- amorphous Bi65Ta22W13 oxide: r2SCAN+rVV10 (remark: a learned potential made the glass) average Z*(Bi) 4.24 e, average Z*(O) -2.48 e, average Z*(Ta) 5.94 e, average Z*(W) 5.42 e
- a-Ge44Se56 (at.%): r2SCAN+rVV10 (remark: a learned potential made the glass) average Z*(Ge) 2.27 e, average Z*(Se) -1.79 e
- a-ZnO-In2O3-SnO2 (molar ratio 67.5:22.7:9.8): r2SCAN+rVV10 (remark: a learned potential made the glass) average Z*(In) 3.19 e, average Z*(O) -2.10 e, average Z*(Sn) 3.86 e, average Z*(Zn) 2.12 e
- a-SnO2–GeO2–In2O3 (50 mol% SnO2, 33.7 mol% GeO2, 16.3 mol% In2O3): r2SCAN+rVV10 (remark: a learned potential made the glass) average Z*(Ge) 3.62 e, average Z*(In) 3.38 e, average Z*(O) -2.02 e, average Z*(Sn) 4.08 e
- a-TiO2–Nb2O5–Al2O3 (81 mol% TiO2, 10.7 mol% Nb2O5, 8.3 mol% Al2O3): r2SCAN+rVV10 (remark: a learned potential made the glass) average Z*(Al) 3.48 e, average Z*(Nb) 6.28 e, average Z*(O) -2.54 e, average Z*(Ti) 5.18 e
- a-H29N15Si56 (density 2.368 g/cm³): r2SCAN+rVV10 (remark: a learned potential made the glass) average Z*(H) -0.60 e, average Z*(N) -3.08 e, average Z*(Si) 1.14 e
- a-HfO2–TiO2 (80 mol% HfO2, 20 mol% TiO2): r2SCAN+rVV10 (remark: a learned potential made the glass) average Z*(Hf) 5.12 e, average Z*(O) -2.53 e, average Z*(Ti) 4.76 e
- a-Si0.73Mg0.27O0.4N0.89: r2SCAN+rVV10 (remark: a learned potential made the glass) average Z*(Mg) 2.08 e, average Z*(N) -2.32 e, average Z*(O) -2.01 e, average Z*(Si) 3.15 e
- a-Sb33Te31Se36 (at.%): r2SCAN+rVV10 (remark: a learned potential made the glass) average Z*(Sb) 3.52 e, average Z*(Se) -2.45 e, average Z*(Te) -1.01 e